Calculated properties

* Ge1 N4 Si1 Zn2 (I-4), aluminum-on-germanium substitution (Al_Ge): HSE06 (remark: further charges may be stable) transition level above valence band (0/-1) 0.43 eV, transition level below conduction band (0/-1) 3.57 eV
* (001) Cd1 Hg1 Te2 surface (Pnma), film thickness 18.0 Å: HSE12s surface electron affinity 3.8 eV
* YAgAl (C2/m): r2SCAN shortest distance from Ag to another atom 2.621 Å
* Hf1 P1 Rh1 (Pnma), +3% (001) biaxial strain: r2SCAN+SOC energy relative to the unstrained cell 29.67 meV/atom, mean in-plane stress, positive in tension 10.07 GPa
* Cr1 Sc1 Si1 (Pnma): r2SCAN nearest neighbours (Cr–Si) 2.55 Å, nearest neighbours (Sc–Si) 2.80 Å
* Ag2 Mn1 Se4 Si1 (I-42m): r2SCAN+rVV10 mean spins with what they induce (Mn) 5 μB
* Al8 Co1 Sc2 (P4/mmm): PBEsol resistivity at 300 K 12 μΩ cm
* B2 Ge1 Mg2 Rh5 (P4/mbm), p-type carriers: r2SCAN with spin–orbit coupling (remark: The undoped crystal's own electrons and holes change the coefficient by 10 μV/K or more up to 10²⁰ per cm³ at 300 K, up to 10²⁰ at 600 K and up to 10²¹ at 900 K, and the second set's often at heavier doping and lower temperature too. Those values hang on the overlap, and on giving electrons and holes the same relaxation time. r2SCAN can close a real gap) Seebeck coefficient at 900 K (doping 1e+18 per cm³) 28 μV/K, Seebeck coefficient at 900 K (doping 1e+19 per cm³) 28 μV/K, Seebeck coefficient at 900 K (doping 1e+20 per cm³) 29 μV/K, Seebeck coefficient at 900 K (doping 1e+21 per cm³) 32 μV/K
* Ga2 Mn5 V1 (I4/mmm): r2SCAN permittivity at 633 nm (ε1) -0.55, permittivity at 633 nm (ε2) 22
* PdGa5/AlN (000-1): r2SCAN interface energy 1.57 J/m²
* CaIr3B (Pm-3m): optPBE-vdW lowest optical phonon at the zone centre (negative if imaginary) 60.97 cm⁻¹
* Al2 B2 Fe2 Pd1 (Cmmm), -0.8% (001) biaxial strain: PBEsol lattice constant a 2.853 Å, lattice constant b 17.76 Å, lattice constant c 2.834 Å, density 6.792 g/cm³, mean distance to the nearest neighbour 2.119 Å, shortest distance from Pd to its first shell of neighbours 2.618 Å